Computed values

Within PBEsol, cubic Y4InS3 in Pm-3m is found to have a ρ(300 K) for 8 nm × 8 nm wire of 45.8 μΩ cm.